Simulation summary

Task: estimate the r²SCAN result for Co₂Ge₄Sc (Pnma, #62).
Answer: bare plasma frequency ω_pl 2.94 eV, Fermi-surface rms average of v_F 4.29 ×10⁵ m/s, ρ_0λ product 25.5 ×10⁻¹⁶ Ω m², lowest Drude plasma frequency 1.04 eV, plasma frequency along the direction where it is highest 4.37 eV and ρλ product along the best axis 12.2 ×10⁻¹⁶ Ω m²

Q: What does r²SCAN give for IrZn₁₅ (P6̄m2, #187)?
A: The bare plasma frequency ω_pl is 5.83 eV, the Fermi-surface rms average of v_F is 9.36 ×10⁵ m/s, the ρ_0λ product is 14.3 ×10⁻¹⁶ Ω m², the lowest Drude plasma frequency is 5.82 eV, the plasma frequency along the direction where it is highest is 5.84 eV and the ρλ product along the best axis is 13.8 ×10⁻¹⁶ Ω m².

Q: What does r²SCAN give for CuRhSi₂Y (I4̄m2, #119)?
A: The bare plasma frequency ω_pl is 4.98 eV, the Fermi-surface rms average of v_F is 5.01 ×10⁵ m/s, the ρ_0λ product is 11.1 ×10⁻¹⁶ Ω m², the lowest Drude plasma frequency is 4.31 eV, the plasma frequency along the direction where it is highest is 6.10 eV and the ρλ product along the best axis is 7.82 ×10⁻¹⁶ Ω m².

Q: What does r²SCAN give for B₄MgTa (P6/mmm, #191)?
A: The bare plasma frequency ω_pl is 5.79 eV, the Fermi-surface rms average of v_F is 6.58 ×10⁵ m/s, the ρ_0λ product is 10.6 ×10⁻¹⁶ Ω m², the lowest Drude plasma frequency is 5.11 eV, the plasma frequency along the direction where it is highest is 6.10 eV and the ρλ product along the best axis is 9.49 ×10⁻¹⁶ Ω m².

Task: estimate the r²SCAN result for Al₃Au₄Ba₂In (P4̄m2, #115).
Answer: bare plasma frequency ω_pl 4.40 eV, Fermi-surface rms average of v_F 5.60 ×10⁵ m/s, ρ_0λ product 15.8 ×10⁻¹⁶ Ω m², lowest Drude plasma frequency 3.45 eV, plasma frequency along the direction where it is highest 4.81 eV and ρλ product along the best axis 12.7 ×10⁻¹⁶ Ω m²

Task: estimate the r²SCAN result for Au₂HfPt₅ (I4/mmm, #139).
Answer: bare plasma frequency ω_pl 2.81 eV, Fermi-surface rms average of v_F 2.93 ×10⁵ m/s, ρ_0λ product 21.3 ×10⁻¹⁶ Ω m², lowest Drude plasma frequency 2.62 eV, plasma frequency along the direction where it is highest 2.89 eV and ρλ product along the best axis 18.8 ×10⁻¹⁶ Ω m²

Task: estimate the r²SCAN result for As₄HfScZr₂ (P2/m, #10).
Answer: bare plasma frequency ω_pl 4.79 eV, Fermi-surface rms average of v_F 6.38 ×10⁵ m/s, ρ_0λ product 14.6 ×10⁻¹⁶ Ω m², lowest Drude plasma frequency 4.57 eV, plasma frequency along the direction where it is highest 4.94 eV and ρλ product along the best axis 13.8 ×10⁻¹⁶ Ω m²

Task: estimate the r²SCAN result for FeIr (Pm3̄m, #221).
Answer: bare plasma frequency ω_pl 2.11 eV, Fermi-surface rms average of v_F 3.05 ×10⁵ m/s and ρ_0λ product 39.8 ×10⁻¹⁶ Ω m²

Q: What does r²SCAN give for Al₅MnRu₆ (Cmmm, #65)?
A: The bare plasma frequency ω_pl is 3.91 eV, the Fermi-surface rms average of v_F is 3.38 ×10⁵ m/s, the ρ_0λ product is 12.4 ×10⁻¹⁶ Ω m², the lowest Drude plasma frequency is 3.55 eV, the plasma frequency along the direction where it is highest is 4.42 eV and the ρλ product along the best axis is 9.79 ×10⁻¹⁶ Ω m².

Task: estimate the r²SCAN result for GaNb₈ (Fmmm, #69).
Answer: bare plasma frequency ω_pl 3.72 eV, Fermi-surface rms average of v_F 3.29 ×10⁵ m/s, ρ_0λ product 12.5 ×10⁻¹⁶ Ω m², lowest Drude plasma frequency 3.24 eV, plasma frequency along the direction where it is highest 3.95 eV and ρλ product along the best axis 11.3 ×10⁻¹⁶ Ω m²

Q: What does r²SCAN give for SrZn₅ (P6/mmm, #191)?
A: The bare plasma frequency ω_pl is 5.75 eV, the Fermi-surface rms average of v_F is 8.34 ×10⁵ m/s, the ρ_0λ product is 13.3 ×10⁻¹⁶ Ω m², the lowest Drude plasma frequency is 5.36 eV, the plasma frequency along the direction where it is highest is 6.47 eV and the ρλ product along the best axis is 11.4 ×10⁻¹⁶ Ω m².

Q: What does r²SCAN+rVV10 give for BaPtSb (P-6m2)?
A: The bare plasma frequency ω_pl is 4.37 eV, the Fermi-surface rms average of v_F is 6.04 ×10⁵ m/s, the ρ_0λ product is 17.9 ×10⁻¹⁶ Ω m², the lowest Drude plasma frequency is 1.66 eV, the plasma frequency along the direction where it is highest is 5.23 eV and the ρλ product along the best axis is 13.2 ×10⁻¹⁶ Ω m².

Q: What does r²SCAN give for NiVZr (Imma, #74)?
A: The bare plasma frequency ω_pl is 2.90 eV, the Fermi-surface rms average of v_F is 2.02 ×10⁵ m/s, the ρ_0λ product is 12.8 ×10⁻¹⁶ Ω m², the lowest Drude plasma frequency is 2.62 eV, the plasma frequency along the direction where it is highest is 3.30 eV and the ρλ product along the best axis is 10.6 ×10⁻¹⁶ Ω m².

Q: What does r²SCAN give for CuGa₂Zn₆ (Immm, #71)?
A: The bare plasma frequency ω_pl is 7.98 eV, the Fermi-surface rms average of v_F is 11.6 ×10⁵ m/s, the ρ_0λ product is 9.38 ×10⁻¹⁶ Ω m², the lowest Drude plasma frequency is 7.68 eV, the plasma frequency along the direction where it is highest is 8.20 eV and the ρλ product along the best axis is 8.80 ×10⁻¹⁶ Ω m².

Task: estimate the r²SCAN result for Al₅Au₃Mg₂ (Cmc2₁, #36).
Answer: bare plasma frequency ω_pl 4.32 eV, Fermi-surface rms average of v_F 7.10 ×10⁵ m/s, ρ_0λ product 20.2 ×10⁻¹⁶ Ω m², lowest Drude plasma frequency 2.74 eV, plasma frequency along the direction where it is highest 5.70 eV and ρλ product along the best axis 12.5 ×10⁻¹⁶ Ω m²

Task: estimate the r²SCAN result for Cu₂Mg₃RhY₃ (P6̄2m, #189).
Answer: bare plasma frequency ω_pl 3.35 eV, Fermi-surface rms average of v_F 3.12 ×10⁵ m/s, ρ_0λ product 15.2 ×10⁻¹⁶ Ω m², lowest Drude plasma frequency 2.67 eV, plasma frequency along the direction where it is highest 4.41 eV and ρλ product along the best axis 9.57 ×10⁻¹⁶ Ω m²